1. LaPt2Zn2 in I4/mmm, No. 139: r²SCAN E_hull 0.0 meV per atom, crystal binding energy relative to isolated atoms 4.54 eV per atom, N(E_F) 0.40 per eV per atom, unrenormalised electronic heat capacity coefficient 4.75 mJ/(mol K²), ρ_calc 11.29 g/cm^3, formation energy per atom including spin-orbit coupling -0.870 eV per atom
2. Ca3Cu2In9 in Immm, No. 71: r²SCAN E_hull 71 meV per atom, crystal binding energy relative to isolated atoms 2.88 eV per atom, N(E_F) 0.30 per eV per atom, unrenormalised electronic heat capacity coefficient 9.9 mJ/(mol K²), ρ_calc 6.34 g/cm^3
3. Ta2Ni3Pt2 in C2/m: r²SCAN E_hull 23 meV per atom, crystal binding energy relative to isolated atoms 6.43 eV per atom, N(E_F) 0.45 per eV per atom, unrenormalised electronic heat capacity coefficient 7.35 mJ/(mol K²), ρ_calc 15.95 g/cm^3, formation energy per atom including spin-orbit coupling -0.538 eV per atom
4. MgPt4 in Imma, No. 74: r²SCAN E_hull 66 meV per atom, crystal binding energy relative to isolated atoms 5.33 eV per atom, N(E_F) 0.62 per eV per atom, unrenormalised electronic heat capacity coefficient 7.35 mJ/(mol K²), ρ_calc 17.16 g/cm^3, formation energy per atom including spin-orbit coupling -0.421 eV per atom
5. TiV2Ga2 in P4/mbm, No. 127: r²SCAN E_hull 99 meV per atom, crystal binding energy relative to isolated atoms 4.23 eV per atom, N(E_F) 0.49 per eV per atom, unrenormalised electronic heat capacity coefficient 5.75 mJ/(mol K²), ρ_calc 6.36 g/cm^3
6. CrMnRh6 in P-6m2, No. 187: r²SCAN E_hull 22 meV per atom, crystal binding energy relative to isolated atoms 5.09 eV per atom, N(E_F) 0.99 per eV per atom, unrenormalised electronic heat capacity coefficient 18.72 mJ/(mol K²), ρ_calc 11.04 g/cm^3
7. Zr3Cu3C in Fd-3m, No. 227: r²SCAN E_hull 31 meV per atom, crystal binding energy relative to isolated atoms 5.60 eV per atom, N(E_F) 0.63 per eV per atom, unrenormalised electronic heat capacity coefficient 10.36 mJ/(mol K²), ρ_calc 7.41 g/cm^3
8. Fe2Pt9Ga in P4/mmm, No. 123: r²SCAN E_hull 6 meV per atom, crystal binding energy relative to isolated atoms 5.63 eV per atom, N(E_F) 0.69 per eV per atom, unrenormalised electronic heat capacity coefficient 19.6 mJ/(mol K²), ρ_calc 18.18 g/cm^3, formation energy per atom including spin-orbit coupling -0.329 eV per atom